Sn (space group Pm-3m)
functional: DFT-HSE06
calculated Eg: 0.0 eV
experiment: Sn (α, Fd-3m): band gap 0.0 eV (300 K)

Hf6N (space group R-3)
functional: DFT-r2SCAN
bulk modulus: 133 GPa

BaSn3S4 (space group Pm)
functional: G0W0 with spin-orbit coupling
calculated Eg: 1.5 eV

alpha-dibismuth trimolybdenum dodecaoxide, Nb atom occupying a Mo lattice site (Nb_Mo), 4e site (0.42, 0.65, 0.11)
functional: r2SCAN with HSE06 band edges
remark: further charges may be stable
number of unpaired electrons per defect of charge +2: 1
number of unpaired electrons per defect of charge -1: 0.00

CaCo4As2 (space group P42/mnm)
functional: DFT-PBEsol
bulk modulus: 165 GPa

Ni7Pt3 (space group Pmm2)
functional: r2SCAN + spin-orbit coupling
MAE density: 1.33 MJ/m³
MAE: 0.14 meV per magnetic atom
magnetocrystalline anisotropy field μ₀H_A: 5.3 T
magnetic hardness parameter κ: 2.06
theoretical (BH)_max: 79 kJ/m³
spin-only saturation magnetization μ₀M_s: 0.63 T

Ag2Pd2SnSb (space group P4mm)
functional: DFT-PBEsol
remark: without LO-TO splitting
highest Γ-point phonon frequency: 172 1/cm

CuCd2(PO4)2 (space group P-1)
functional: DFT-r2SCAN
1D u_rms(Cu) at 298 K: 0.088 Å
1D u_rms(Cd) at 298 K: 0.095 Å
1D u_rms(P) at 298 K: 0.079 Å
1D u_rms(O) at 298 K: 0.102 Å

Cu2Al2STe3 (space group C2)
functional: DFT (LDA)
average volume per atom: 24 Å^3/atom

NaCu2VO4 (space group I-42m), temperature: 300
functional: Boltzmann equation in PET-MAD, on a structure that the potential relaxed and DFT didn't
mode-averaged relative phonon linewidth ⟨Γ/ω⟩ (MLFF + BTE, 300 K): 14.23 %

Ag2GeS2Se (space group Cmc21)
functional: DFT-PBEsol
calculated lowest direct bandgap: 0.309 eV

Sr2CoRhO6 (space group C2/m)
functional: DFT-HSE06
calculated band gap in one spin channel: 3.23 eV

V7Tc7Ni3Al4B14 (space group Amm2)
functional: DFT-r2SCAN
energy relative to competing phases: -2 meV/atom
cohesive energy Ec: 6.16 eV per atom
D(EF): 0.40 per eV per atom

SrAg2Te2 (space group P-3m1), (11-20) facet, t_film = 9.3 Å
functional: r2SCAN+rVV10
surface electron affinity (EA): 3.0 eV

Gd2PoS2 (space group P-3m1)
functional: r2SCAN+rVV10
energy above the hull (EAH): 0.0 meV/atom
cohesive energy Ec: 5.47 eV per atom
ρ_calc: 7.05 g/cc
E_form (SOC): -1.993 eV per atom

CoBr2·4H2O (space group P21/c)
functional: r2SCAN+U+rVV10
electron occupation of the 3d subshell per cobalt atom: 7.2
VBM-referenced center of mass of the occupied Co 3d partial DOS: -2.36 eV
electron occupation of the 2p subshell per oxygen atom: 5.0
VBM-referenced center of mass of the occupied O 2p partial DOS: -4.86 eV
electron occupation of the 1s subshell per hydrogen atom: 0.4
VBM-referenced center of mass of the occupied H 1s partial DOS: -7.42 eV